Computed values

Within HSE06+SOC, a Ga0.3125Al0.6875N/Ga0.75Al0.25N heterostructure, (0001) orientation, at the in-plane lattice constant of AlN (remark: this method failed a lab check: barrier for holes) is found to have a hole barrier from Ga0.3125Al0.6875N into Ga0.75Al0.25N of -0.368 eV.
Within r2SCAN, tetragonal BaAgSn6 (space group No. 123) is found to have a mean density of states in a window of roughly ±0.2 eV centred on EF of 0.385 states/eV per atom.
Within HSE06, the (110) surface of Al2BiSb (space group I-42d) (ending in Al2BiSb over Al2BiSb, from the bulk band edges) is found to have a surface ionization potential of 4.89 eV.
monoclinic K2MnVBr6 (space group No. 14) was studied in r2SCAN+U+rVV10, where its theoretical minimum direct band gap equals 2.48 eV.